Calculated properties

r2SCAN+rVV10 gives Ag$_{18}$Te$_{82}$ glass (remark: a learned potential made the glass) a harmonic c$_V$ at 100 K of 0.175 kJ/(kg K), a harmonic c$_V$ at 150 K of 0.188 kJ/(kg K), a harmonic c$_V$ at 200 K of 0.194 kJ/(kg K), a harmonic c$_V$ at 250 K of 0.196 kJ/(kg K), a harmonic c$_V$ at room temperature of 0.198 kJ/(kg K) and a harmonic c$_V$ at 400 K of 0.199 kJ/(kg K).

r2SCAN+rVV10 predicts that 78SnO$_2$·22Ga$_2$O$_3$ glass (remark: a learned potential made the glass) has a harmonic c$_V$ at 500 K of 0.479 kJ/(kg K) and a harmonic c$_V$ at 600 K of 0.496 kJ/(kg K).

r2SCAN+rVV10 predicts that amorphous Ta55Hf27Al18 oxide (remark: a learned potential made the glass) has a harmonic c$_V$ at 100 K of 0.128 kJ/(kg K), a harmonic c$_V$ at 150 K of 0.190 kJ/(kg K), a harmonic c$_V$ at 200 K of 0.240 kJ/(kg K), a harmonic c$_V$ at 250 K of 0.278 kJ/(kg K), a harmonic c$_V$ at room temperature of 0.307 kJ/(kg K) and a harmonic c$_V$ at 400 K of 0.346 kJ/(kg K).

r2SCAN+rVV10 predicts that amorphous Sn43Ge29In28 oxide (remark: a learned potential made the glass) has a harmonic c$_V$ at 500 K of 0.471 kJ/(kg K) and a harmonic c$_V$ at 600 K of 0.488 kJ/(kg K).

r2SCAN+rVV10 gives SiO$_{1.333}$N$_{0.444}$ glass (remark: a learned potential made the glass; the cells have voids) a harmonic c$_V$ at 500 K of 0.966 kJ/(kg K) and a harmonic c$_V$ at 600 K of 1.03 kJ/(kg K).

r2SCAN+rVV10 predicts that 39.6Al$_2$O$_3$·50.7SiO$_2$·9.7Y$_2$O$_3$ glass (remark: a learned potential made the glass) has a harmonic c$_V$ at 100 K of 0.232 kJ/(kg K), a harmonic c$_V$ at 150 K of 0.377 kJ/(kg K), a harmonic c$_V$ at 200 K of 0.501 kJ/(kg K), a harmonic c$_V$ at 250 K of 0.603 kJ/(kg K), a harmonic c$_V$ at room temperature of 0.685 kJ/(kg K) and a harmonic c$_V$ at 400 K of 0.803 kJ/(kg K).

r2SCAN meta-GGA gives W$_{46}$Ta$_{29}$Co$_{10}$N$_{15}$ glass (remark: a learned potential made the glass) a harmonic c$_V$ at 100 K of 0.106 kJ/(kg K), a harmonic c$_V$ at 150 K of 0.130 kJ/(kg K), a harmonic c$_V$ at 200 K of 0.142 kJ/(kg K), a harmonic c$_V$ at 250 K of 0.150 kJ/(kg K), a harmonic c$_V$ at room temperature of 0.156 kJ/(kg K) and a harmonic c$_V$ at 400 K of 0.162 kJ/(kg K).

r2SCAN+rVV10 predicts that Si$_{0.5}$Al$_{0.35}$Sr$_{0.15}$O$_{1.413}$N$_{0.175}$ glass (remark: a learned potential made the glass) has a harmonic c$_V$ at 100 K of 0.238 kJ/(kg K), a harmonic c$_V$ at 150 K of 0.373 kJ/(kg K), a harmonic c$_V$ at 200 K of 0.487 kJ/(kg K), a harmonic c$_V$ at 250 K of 0.582 kJ/(kg K), a harmonic c$_V$ at room temperature of 0.660 kJ/(kg K) and a harmonic c$_V$ at 400 K of 0.774 kJ/(kg K).

r2SCAN+rVV10 gives (HfO$_2$)$_{0.52}$(ZrO$_2$)$_{0.31}$(SiO$_2$)$_{0.17}$ glass (remark: a learned potential made the glass) a harmonic c$_V$ at 100 K of 0.140 kJ/(kg K), a harmonic c$_V$ at 150 K of 0.212 kJ/(kg K), a harmonic c$_V$ at 200 K of 0.269 kJ/(kg K), a harmonic c$_V$ at 250 K of 0.313 kJ/(kg K), a harmonic c$_V$ at room temperature of 0.346 kJ/(kg K) and a harmonic c$_V$ at 400 K of 0.389 kJ/(kg K).

r2SCAN+rVV10 gives 41.8Al$_2$O$_3$·58.2GeO$_2$ glass (remark: a learned potential made the glass) a harmonic c$_V$ at 100 K of 0.213 kJ/(kg K), a harmonic c$_V$ at 150 K of 0.345 kJ/(kg K), a harmonic c$_V$ at 200 K of 0.457 kJ/(kg K), a harmonic c$_V$ at 250 K of 0.548 kJ/(kg K), a harmonic c$_V$ at room temperature of 0.619 kJ/(kg K) and a harmonic c$_V$ at 400 K of 0.719 kJ/(kg K).

r2SCAN meta-GGA predicts that non-crystalline Fe$_{69}$Ta$_{10}$Si$_{16}$P$_5$ (remark: a learned potential made the glass) has a harmonic c$_V$ at 500 K of 0.390 kJ/(kg K) and a harmonic c$_V$ at 600 K of 0.395 kJ/(kg K).

r2SCAN+rVV10 gives 54HfO$_2$·46SrO glass (remark: a learned potential made the glass) a harmonic c$_V$ at 100 K of 0.153 kJ/(kg K), a harmonic c$_V$ at 150 K of 0.215 kJ/(kg K), a harmonic c$_V$ at 200 K of 0.260 kJ/(kg K), a harmonic c$_V$ at 250 K of 0.292 kJ/(kg K), a harmonic c$_V$ at room temperature of 0.315 kJ/(kg K) and a harmonic c$_V$ at 400 K of 0.344 kJ/(kg K).